Na5Sb (Pmmn) by DFT (r2SCAN) => Ep,mid/Ep,max of the three principal plasma energies 1, solar absorptance of a flat surface 58 %, daylight transmittance at a film thickness of 10 nm 50 %, plasmonic quality factor −ε1/ε2 at 633 nm 0.06, reflectance at 633 nm 39 %, absolute reflectance anisotropy between polarizations at 633 nm 23 points
TmCoGe2 (Cmcm) by DFT (r2SCAN) => Ep,mid/Ep,max of the three principal plasma energies 0.87, solar absorptance of a flat surface 47 %, daylight transmittance at a film thickness of 10 nm 37 %, plasmonic quality factor −ε1/ε2 at 633 nm 0.00, reflectance at 633 nm 42 %, absolute reflectance anisotropy between polarizations at 633 nm 12 points